[GGA-PBE] LuLa3O4Cl4 in I4mm: unit cell volume (Z = 2) = 460.5 Å³, volume per atom = 19.19 Å³
[PBE+D3(BJ)] Ga3B3As2Sb4 in Cm: unit cell volume (24 atoms) = 515.7 Å³
[r²SCAN] MgZr6Bi2 in P-62m: unit cell volume = 211.9 Å³, number of atoms in the cell = 9
[BEEF-vdW] NaSi3BO8 in P-1: unit cell volume = 305.0 Å³, number of formula units Z = 2
[HSEsol+SOC] Pd2PtSc in P4/mmm: unit cell volume (Z = 1) = 61.02 Å³, volume per atom = 15.26 Å³
[LDA] γ''-NbNi3 in I4/mmm: unit cell volume (8 atoms) = 92.07 Å³, volume per atom = 11.51 Å³
[GGA-PBEsol] SnSi2N4 in P21/m: unit cell volume = 172.6 Å³, number of atoms in the cell = 14
[PET-OMat-S (machine-learned potential)] FeTiLa2O6 in Fm-3m: unit cell volume (40 atoms) = 481.0 Å³
[r²SCAN] Os2NdB2 in Fddd: unit cell volume = 603.2 Å³, number of formula units Z = 8
[r²SCAN] avogadrite (KBF4) in Pnma: unit cell volume = 322.1 Å³, number of atoms in the cell = 24, volume per atom = 13.42 Å³
[r2SCAN+rVV10] Ca5Se4S in Immm: unit cell volume = 503.6 Å³, number of formula units Z = 2, volume per atom = 25.18 Å³
[r2SCAN+rVV10] In8Te in P-3m1: unit cell volume (9 atoms) = 250.3 Å³